compound; space group; case; theory; result
ThLaN2; R-3m, no. 166; -; r2SCAN; "nearest neighbours (Th–N) 2.53 Å; nearest neighbours (La–N) 2.71 Å"
kingstonite (Rh3S4); -; -; r2SCAN; density of states within about 0.4 eV of the Fermi level 0.254 states/eV per atom
chalcopyrite lithium indium telluride; -; carriers: electrons; a thermal average over PBEsol's bands (fitted to HSE06's, with spin-orbit coupling); electrons' conductivity mass on HSE06's bands 0.260 mₑ
Pd3Nb2Se8; Pbam, no. 55; -; r2SCAN; highest polar longitudinal frequency 290 cm-1